First-principles data

## Pt12In3Al (space group P4/mmm)
DFT (r2SCAN) results
electric field gradient Vzz at Al: -0.38 ×10²¹ V/m²
EFG asymmetry parameter η at the Al site: 0.00
abs(CQ) for Al: 1.34 MHz
highest NQR transition frequency for Al: 0.402 MHz

## Zr6MnAg (space group I4/mmm)
DFT (r2SCAN) results
D(EF): 0.93 per eV per atom

## AlBF4 (space group I-42m, #121), in the unit cell of GaBF4
DD-RSH-CAM results
calculated minimum vertical band gap: 7.057 eV

## FeRu2Ta (space group Fm-3m, #225)
PBEsol+SOC results
density of states N(E) averaged over approximately EF ± 0.2 eV: 0.661 states/eV per atom
maximum atom-resolved spin moment: 3.135 μ_B
largest absolute orbital contribution to an atom's magnetic moment: 0.087 μ_B

## LiBa2Si3 (space group Fddd)
HSE06 + spin-orbit coupling results
Seebeck coefficient at zero doping and T = 300 K: -310 μV K⁻¹
Seebeck coefficient at zero doping and T = 600 K: -96 μV K⁻¹

## β-Ga2O3 (space group C2/m), In on Ga's site next to N on O's site
PBE0 results
complex binding energy (In_Ga (q = 0) + N_O (q = +1) → (In_Ga-N_O) (q = +1), positive = bound): -0.11 eV
complex binding energy (In_Ga (q = 0) + N_O (q = 0) → (In_Ga-N_O) (q = 0), positive = bound): -0.12 eV
complex binding energy (In_Ga (q = 0) + N_O (q = -1) → (In_Ga-N_O) (q = -1), positive = bound): -0.04 eV

## NaRu(PO4)2 (space group R-3)
DFT (r2SCAN) results
formation enthalpy: -1.92 eV per atom

## LiNdSn (space group P63mc, #186)
DFT (r2SCAN) results
optical absorption per unit volume of a small spherical particle in water between 400 and 700 nm: 18 μm²/μm³
optical absorption per unit volume of a small spherical particle in water between 700 and 1350 nm: 5.3 μm²/μm³

## BaO8P2Pu (space group C2/m, #12)
DFT (r2SCAN) results
E_hull: 54 meV per atom
E_coh per atom: 5.89 eV per atom
theoretical density: 5.16 g cm⁻³
formation energy E_f calculated with spin–orbit coupling (SOC): -3.003 eV per atom

## Rh(111) on top of Al-ended Ti3AlC2(0001) (312 MAX type)
r²SCAN+rVV10 results
remark: this method failed its lab check
interface separation energy: 4.84 J m-2
adhesion work (no more than twice the surface energy of the metal): 4.84 J m-2
equilibrium contact angle: 36 °

## Cl8In2Mn3 (space group P63/mmc, #194)
r²SCAN+rVV10 results
formation enthalpy: -1.43 eV per atom

## Au5Cu2Ga2 (space group C2/m, #12)
DFT (r2SCAN) results
remark: metallic, and in good metals electrons carry most of the heat
bulk/shear modulus ratio: 5.86
longitudinal sound velocity: 3.26 km/s
shear wave velocity: 1.21 km/s
average elastic wave velocity vm: 1.38 km/s
characteristic Debye temperature Θ: 162 K
minimum lattice thermal conductivity: 0.49 W/m·K